| crystal | space group | system | theory | remark | result | observed |
|---|---|---|---|---|---|---|
| yavapaiite-type BaGeP2O8 | - | H_i defect | HSE06 | - | transition level above valence band (+1/-1) 4.66 eV; transition level below conduction band (+1/-1) 1.88 eV | - |
| CrMoSc2 | P4mm | - | r2SCAN | - | formation energy 0.18 eV/atom | - |
| InCuTe2 | R3m | - | LDA | doubtful: it includes the strain energy of another functional's geometry | energy relative to the I-42d structure 47.26 meV/atom | - |
| NpMg3Cs2F12 | R-3m | - | r2SCAN+U | - | energy above hull 29 meV/atom; density 4.51 g/cm³ | - |
| BeCN2 | I-4m2 | Ge_C defect, 1/9 substitution | DSH | - | theoretical widest gap near the Fermi level 5.165 eV; theoretical gap between filled and empty levels 5.165 eV | - |
| Au2RhBa5 | Pbam | (100) face, slab thickness = 9.0 Å | MS0 | - | density of states within about 0.2 eV of the Fermi level 0.812 states/eV per atom | - |
| Ga3MnO6 | P1 | - | r2SCAN+U | the magnetic order is undecided | largest atomic moment 3.34 μB; magnetisation 0.00 T; lead of parallel spins over the best other order -0.5 meV per magnetic atom | - |
| Cr5B4 | P-4m2 | - | r2SCAN | the magnetic order is undecided | largest atomic moment 2.32 μB; magnetisation 0.00 T; size of the spin polarisation at Fermi level 0.00 % | - |
| C15 Cu2Mg | - | - | PET-OMATPES (a learned potential that was trained on r2SCAN), at its own relaxed structure and not DFT's | - | formation energy -0.14 eV/atom | formation enthalpy = -35.1 kJ/mol (cubic, 298 K) |
| Li2SrNiCuN2 | I-4m2 | - | PBEsol | - | formation energy -0.45 eV/atom | - |
| SnPtSe | P2_13 | at T = 300 K | r2SCAN | - | median free path (heat carriers) 130 nm; median speed (heat carriers) 2.2 km/s; median lifetime (heat carriers) 55 ps | - |
| CaTlNaO3 | P2_1/m | - | HSE06 | - | theoretical least direct gap 2.36 eV; theoretical band gap with spin-orbit coupling 2.22 eV; theoretical least direct gap with spin-orbit coupling 2.36 eV | - |
| RuBiSe | P2_1/c | V_Bi defect | r2SCAN with HSE06 band edges | - | unpaired electrons (charge 0) 1; unpaired electrons (charge -1) 2 | - |
| BeZnSe2 | I-42d | Al_Zn defect, growth conditions most conducive to defect formation | r2SCAN with HSE06 band edges | - | formation energy with Fermi level at valence band top (charge +1) -1.52 eV; formation energy with Fermi level at valence band top (charge -1) 4.77 eV | - |
| amorphous Hf0.75Si0.09Zr0.09Ta0.07O2.035 | - | - | r2SCAN | a learned potential made the glass | static dielectric constant 18.422 | - |
| Sc3SI4Br3 | P3m1 | - | r2SCAN+rVV10 | - | quadrupole coupling size (S) 0.834 MHz; highest NQR line (S) 0.417 MHz; field gradient Vzz (Br) -15.2 ×10²¹ V/m²; field gradient's asymmetry (Br) 0.15; quadrupole coupling size (Br) 113 MHz; highest NQR line (Br) 56.8 MHz | - |
| BeCd4Te5 | I-4 | - | r2SCAN | - | volume 32.2 Å³/atom | - |
| ReO3-type ScF3 | - | Sn_Sc defect, 1/8 substitution | PBEsol | doubtful | net spin moment of the cell 0.481 μB; largest spin moment on one atom 0.128 μB | - |
| P4/mmm FePt(001) on I41/a CaWO4(001) | - | - | r2SCAN+rVV10 | this method failed a lab check: work of separation | work of separation 1.31 J/m² | - |
| RuNbB | P-62m | - | r2SCAN | - | interband ε2 (0.5 eV) 47; interband ε2 (0.75 eV) 29; interband ε2 (1 eV) 19; interband ε2 (1.25 eV) 21; interband ε2 (1.5 eV) 23; interband ε2 (2 eV) 31 | - |
| PtRb2SeS | Imm2 | - | r2SCAN+rVV10 | - | shear modulus 19.2 GPa; Young's modulus 49.2 GPa; Poisson ratio 0.28; density 5.82 g/cm³; hydrostatic bulk modulus 35.9 GPa; universal anisotropy index 1.6 | - |
| GaIn2BP3Sb | Amm2 | - | PBEsol | - | theoretical band gap 0.23 eV | - |
| amorphous Si25Se75 | - | - | r2SCAN+rVV10 | a learned potential made the glass | harmonic heat capacity (500 K) 0.362 J/(g K); harmonic heat capacity (600 K) 0.366 J/(g K) | - |
| SrMg2Bi2 | C2/m | - | r2SCAN+rVV10 | - | quadrupole coupling size (Mg) 1.83 MHz; highest NQR line (Mg) 0.544 MHz; field gradient Vzz (Bi) 14.1 ×10²¹ V/m²; field gradient's asymmetry (Bi) 0.36; quadrupole coupling size (Bi) 144 MHz; highest NQR line (Bi) 23.8 MHz | - |
| HfZnN2 | P3m1 | start: r²SCAN | G0W0@r2SCAN | - | least direct gap by G0W0 from r2SCAN 3.70 eV; excess of the least direct gap over the band gap by G0W0 from r2SCAN 0.33 eV | - |
| PbAlLa2 | Amm2 | - | PBEsol | without LO-TO splitting | highest zone-center phonon 236 cm-1 | - |
| ZnRhF5 | C2/c | Ni on Rh's site, in the growth that favours it most | r2SCAN with HSE06 band edges | further charges may be stable | formation energy with Fermi level at valence band top (charge -1) 1.19 eV | - |
| Nb4VCrC2N4 | Cm | +1.5% biaxial strain in the (100) plane | PET-OMAD-S (machine-learned potential) | without LO-TO splitting | highest zone-center phonon 648 cm-1 | - |
| Fe15Si | Pm-3m | - | r2SCAN | - | states at the Fermi level 0.51 per eV per atom | - |
| Mg5Nb3N8 | R-3m | - | r2SCAN | - | formation energy -1.22 eV/atom | - |
| AsTeS2 | P1 | - | HSE06 + SOC | - | undoped Seebeck coefficient (900 K) -314 μV/K | - |
| AuNi2Sr2 | Immm | - | r2SCAN | - | unscreened plasma energy of free electrons 3.43 eV; least unscreened plasma energy over polarisations 2.89 eV; lowest plasmon 8.88 eV; plasmonic quality −ε1/ε2 at 633 nm 0.05; sunlight absorbed by an opaque piece 46 %; daylight through a 10 nm film 32 % | - |